r2SCAN+rVV10 predicts that C6H9N7O3 in P-1, No. 2 has an electron density of states mass of 9.7 m_e, an effective density of conduction states at 300 K of 7.6e+20 per cm³, a distance to the next conduction band of 0.08 eV, a hole mass of 4.0 m_e, a hole density of states mass of 4.5 m_e and an effective density of valence states at 300 K of 2.4e+20 per cm³. r²SCAN predicts that strontium titanate in R-3c, No. 167 has an electron density of states mass of 2.4 m_e, an effective density of conduction states at 300 K of 9.1e+19 per cm³, a distance to the next conduction band of 0.00 eV, a hole mass of 2.0 m_e, a hole density of states mass of 7.3 m_e and an effective density of valence states at 300 K of 4.9e+20 per cm³. r2SCAN+rVV10 gives Sb2TeS2 in R-3m an electron density of states mass of 0.66 m_e, an effective density of conduction states at 300 K of 1.3e+19 per cm³, a distance to the next conduction band of 0.57 eV, a hole mass of 0.53 m_e, a hole density of states mass of 2.0 m_e and an effective density of valence states at 300 K of 6.9e+19 per cm³. r²SCAN predicts that Ca2O(SO4) in C2/m, No. 12 has an electron density of states mass of 0.67 m_e, an effective density of conduction states at 300 K of 1.4e+19 per cm³, a distance to the next conduction band of 1.17 eV, a hole mass of 2.3 m_e, a hole density of states mass of 6.9 m_e and an effective density of valence states at 300 K of 4.6e+20 per cm³. r²SCAN gives Li2NpS3 in C2/m an electron density of states mass of 22 m_e, an effective density of conduction states at 300 K of 2.5e+21 per cm³, a distance to the next conduction band of its spin of 0.02 eV, a hole mass of 12 m_e, a hole density of states mass of 9.1 m_e and an effective density of valence states at 300 K of 6.9e+20 per cm³. r2SCAN+rVV10 predicts that K2Tl3Br5 in C2/m, No. 12 has an electron density of states mass of 2.0 m_e, an effective density of conduction states at 300 K of 6.9e+19 per cm³, a distance to the next conduction band of 0.30 eV, a hole mass of 2.1 m_e, a hole density of states mass of 5.4 m_e and an effective density of valence states at 300 K of 3.2e+20 per cm³. r²SCAN predicts that Sr2WN3 in P-1, No. 2 has an electron density of states mass of 1.2 m_e, an effective density of conduction states at 300 K of 3.4e+19 per cm³, a distance to the next conduction band of 0.61 eV, a hole mass of 4.9 m_e, a hole density of states mass of 8.1 m_e and an effective density of valence states at 300 K of 5.8e+20 per cm³. r²SCAN gives rubidium carbodiimide in C2/m, No. 12 an electron density of states mass of 0.61 m_e, an effective density of conduction states at 300 K of 1.2e+19 per cm³, a distance to the next conduction band of 1.02 eV, a hole mass of 3.1 m_e, a hole density of states mass of 9.2 m_e and an effective density of valence states at 300 K of 7e+20 per cm³. r2SCAN+rVV10 predicts that LaAgSnTe3 in Cmcm, No. 63 has an electron density of states mass of 0.98 m_e, an effective density of conduction states at 300 K of 2.4e+19 per cm³, a distance to the next conduction band of 0.43 eV, a hole mass of 0.46 m_e, a hole density of states mass of 0.99 m_e and an effective density of valence states at 300 K of 2.5e+19 per cm³. r2SCAN+rVV10 gives Ba2SrTe3 in P-3m1, No. 164 an electron density of states mass of 0.95 m_e, an effective density of conduction states at 300 K of 2.3e+19 per cm³, a distance to the next conduction band of 1.29 eV, a hole mass of 0.68 m_e, a hole density of states mass of 1.1 m_e and an effective density of valence states at 300 K of 2.8e+19 per cm³. r²SCAN predicts that Tl2CuMnS4 in Fddd has an electron density of states mass of 2.1 m_e, an effective density of conduction states at 300 K of 7.8e+19 per cm³, a distance to the next conduction band of its spin of 0.13 eV, a hole mass of 0.80 m_e, a hole density of states mass of 2.9 m_e and an effective density of valence states at 300 K of 1.3e+20 per cm³. r²SCAN gives SrCuF6 in P-1, No. 2 an electron density of states mass of 8.3 m_e, an effective density of conduction states at 300 K of 6e+20 per cm³, a distance to the next conduction band of its spin of 0.54 eV, a hole mass of 8.6 m_e, a hole density of states mass of 12 m_e and an effective density of valence states at 300 K of 1e+21 per cm³. r²SCAN gives Ba2LaTaO6 in C2/m an electron density of states mass of 1.7 m_e, an effective density of conduction states at 300 K of 5.7e+19 per cm³, a distance to the next conduction band of 0.11 eV, a hole mass of 2.9 m_e, a hole density of states mass of 8.7 m_e and an effective density of valence states at 300 K of 6.4e+20 per cm³. r2SCAN+U predicts that FrZnVF6 in Imma, No. 74 has an electron density of states mass of 27 m_e, an effective density of conduction states at 300 K of 3.5e+21 per cm³, a distance to the next conduction band of its spin of 1.23 eV, a hole mass of 47 m_e, a hole density of states mass of 20 m_e and an effective density of valence states at 300 K of 2.2e+21 per cm³. r2SCAN+rVV10 gives bismuth triiodide in P-31m, No. 162 an electron density of states mass of 0.52 m_e, an effective density of conduction states at 300 K of 9.4e+18 per cm³, a distance to the next conduction band of 0.15 eV, a hole mass of 1.7 m_e, a hole density of states mass of 4.8 m_e and an effective density of valence states at 300 K of 2.7e+20 per cm³. r2SCAN+U predicts that Li4Cr3Sn2V3O16 in P1, No. 1 has an electron density of states mass of 18 m_e, an effective density of conduction states at 300 K of 2e+21 per cm³, a distance to the next conduction band of its spin of 0.02 eV, a hole mass of 18 m_e, a hole density of states mass of 14 m_e and an effective density of valence states at 300 K of 1.3e+21 per cm³.